DFT results

tetragonal Sc$_{2}$FeIn$_{8}$ [P4/mmm]
functional: DFT-r2SCAN
states at the Fermi level: 0.41 per eV per atom

tetragonal MgZr$_{4}$Pd$_{5}$ [P4/mmm]
functional: DFT-r2SCAN
states at the Fermi level: 0.89 per eV per atom

monoclinic Y$_{3}$CuZn$_{3}$ [C2/m]
functional: DFT-r2SCAN
states at the Fermi level: 0.60 per eV per atom

orthorhombic RuSbTe [Pmn2$_{1}$]
functional: DFT-r2SCAN
states at the Fermi level: 0.47 per eV per atom

hexagonal ThGa$_{2}$ [P6/mmm]
functional: DFT-r2SCAN
states at the Fermi level: 0.19 per eV per atom

rhombohedral Mg$_{3}$RuO$_{6}$ [R$\bar{3}$]
functional: DFT-r2SCAN
states at the Fermi level: 0.31 per eV per atom

Nb2MnAl3 [P63/mmc]
functional: DFT-r2SCAN
states at the Fermi level: 0.51 per eV per atom

monoclinic Rh$_{3}$Pt$_{2}$B$_{2}$ [C2/m]
functional: DFT-r2SCAN
states at the Fermi level: 0.85 per eV per atom